## tetragonal HfZnAl2 [I4/mmm]
DFT-PBEsol results
directionally averaged resistivity–mean free path product: 9.831 10⁻¹⁶ Ω m²
ab-plane ρ × λ: 9.858 10⁻¹⁶ Ω m²
c-axis resistivity–mean free path product: 9.775 10⁻¹⁶ Ω m²
Poisson's ratio ν_H in the Hill approximation: 0.264